Simulation summary

With r²SCAN, we obtain for Fe₃Mn₂ in Cmme, no. 67 (remark: the magnetic order is undecided) a largest atom-resolved magnetic moment of 3.50 μB, a magnetization of 0.00 T, a magnitude of the spin polarization at the Fermi level of 0.00 % and a min(E_non-FM) − E_FM of -52 meV per magnetic atom.
With r2SCAN+rVV10 with HSE06 band edges, we obtain for Hᵢ in monoclinic germanium phosphide in C2/m, no. 12 (at the chemical potential limit most favorable to the defect) a formation energy with the Fermi level at midgap of 1.55 eV.
Calculations on FrSbS₂ in C2/c, no. 15 with HSE yield a calculated bandgap of 2.60 eV.
With r²SCAN, we obtain for Al₂IrRhCo₂Mn₂ in P4̄m2, no. 115 a plasma energy of 2.30 eV, a root-mean-square Fermi velocity of 2.22 ×10⁵ m/s, a product of resistivity and mean free path of 24.9 ×10⁻¹⁶ Ω m², a minimum plasma frequency of 2.30 eV, a plasma frequency along the direction where it is highest of 2.32 eV and a ρλ along the most favorable axis of 24.8 ×10⁻¹⁶ Ω m².
With r2SCAN shifted to the HSE06 gap, we obtain for Na2Sn2Ge2O7 in P-3 a n_∞ of 1.96, a high-frequency dielectric constant of 3.84, an index of refraction at 589 nm of 2.05, a static electronic birefringence of 0.143, a birefringence value (Δn) at λ = 589 nm of 0.198 and an Abbe number of 14.
Calculations on CrBiO₄Cl in C2/m, no. 12 with r²SCAN yield a n(Cl 3p) per atom summed over filled states of 5.4, a mean energy of the filled chlorine 3p states measured from the valence band edge of -1.20 eV, a n(O 2p) per atom summed over filled states of 4.7 and a mean energy of the filled oxygen 2p states measured from the valence band edge of -2.46 eV.
With r²SCAN, we obtain for Ga₆Pt₄Ca in P6̄m2, no. 187 a mean Bader atomic volume of calcium of 13.6 Å3, a mean Bader atomic volume of platinum of 22.9 Å3 and a mean Bader atomic volume of gallium of 13.6 Å3.
With r²SCAN, we obtain for SnAuBa in P6₃/mmc, no. 194 a unit-cell parameter a of 4.715 Å, a cell length c of 10.00 Å, a theoretical density of 7.813 g/cm^3, an average distance from each atom to its closest neighbor of 3.047 Å, a smallest first-neighbour distance of barium of 3.696 Å and a maximum first-shell Ba–neighbour separation r_max of 3.696 Å.